| crystal | space group | method | direct optical absorption onset E_onset at 1 μm⁻¹ [eV] | calculated E_onset − Eg [eV] | direct optical absorption onset E_onset at 10 μm⁻¹ [eV] | linear absorption coefficient (direct transitions, 589 nm) [per μm] | theoretical maximum power conversion efficiency of a 0.5 μm thick solar cell from direct absorption [%] |
|---|---|---|---|---|---|---|---|
| NaBeB3O6 | Pna21 | r2SCAN shifted to the HSE06 gap | 7.36 | 0.18 | 8.56 | 0.00 | 0.0 |